Crystal	Space group	Method	Remark	Result
CrNi5	P4/mmm	r2SCAN	doubtful	conventional cell volume (6 atoms) 63.63 Å³; volume per atom 10.60 Å³
Cs2Zn3N2S	Cm, no. 8	r2SCAN	-	conventional cell volume (Z = 2) 385.9 Å³
Co2N	Pbcn	r2SCAN	-	conventional cell volume (12 atoms) 109.8 Å³
CsCl-type iron monosilicide	-	PBEsol	-	conventional cell volume (Z = 1) 20.35 Å³
CsCoH8	I-4m2, no. 119	r2SCAN	-	conventional cell volume 257.4 Å³; number of atoms in the cell 20
AgCuO2	R-3m, no. 166	r2SCAN	-	conventional cell volume (hexagonal axes) 140.4 Å³; number of atoms in the cell 12
ScBiFe2O6	C2/m, no. 12	MACE-MPA-0 (machine-learned potential)	-	conventional cell volume 242.0 Å³; number of atoms in the cell 20
BaRhBiO6	P312	MACE-MPA-0 (machine-learned potential)	-	conventional cell volume (Z = 1) 153.6 Å³
MoNi7	Amm2, no. 38	PBEsol	-	conventional cell volume (Z = 2) 174.7 Å³; volume per atom 10.92 Å³
lead metastannate	R-3, no. 148	r2SCAN	doubtful	conventional cell volume (hexagonal axes, 30 atoms) 515.4 Å³; volume per atom 17.18 Å³
Ga3AlN3P	P3m1	LDA	-	conventional cell volume 103.7 Å³; number of formula units Z 1
Sc2BC2	I4/mmm	PBEsol	-	conventional cell volume 115.5 Å³; number of formula units Z 2
Hf3CN2	P6322, no. 182	PBEsol	-	conventional cell volume (12 atoms) 139.7 Å³
ZnSn5O6	P4mm, no. 99	PBE+D3(BJ)	-	conventional cell volume 207.6 Å³; number of atoms in the cell 12; volume per atom 17.30 Å³
NbS2Br2	C2/m, no. 12	r2SCAN	-	conventional cell volume 518.2 Å³; number of formula units Z 4
K5CuSb2	R-3m, no. 166	PET-OMat-S (machine-learned potential)	-	conventional cell volume (hexagonal axes, 24 atoms) 883.7 Å³
Ru2CoAl4	R-3m, no. 166	r2SCAN	-	conventional cell volume (hexagonal axes) 296.5 Å³; number of formula units Z 3
Mo2S3Se	P3m1	r2SCAN+rVV10	-	conventional cell volume 112.0 Å³; number of atoms in the cell 6
Hf4CoPd	P4/mmm	HSE06	-	conventional cell volume 114.3 Å³; number of atoms in the cell 6; volume per atom 19.05 Å³
Ta4Se3S3	Pm	HSE06	-	conventional cell volume 188.4 Å³; number of formula units Z 1
wurtzite ZnS	P63mc	PET-OMAD-S (machine-learned potential)	-	conventional cell volume 76.90 Å³; number of atoms in the cell 4
TaPt	Cmcm, no. 63	EAM (force field)	-	conventional cell volume 136.2 Å³; number of formula units Z 4
bismuth oxyfluoride	Pbcm, no. 57	HSE06	-	conventional cell volume (Z = 4) 180.2 Å³; volume per atom 15.02 Å³
rhombohedral B13N2	-	PBEsol	-	conventional cell volume (hexagonal axes, 45 atoms) 320.1 Å³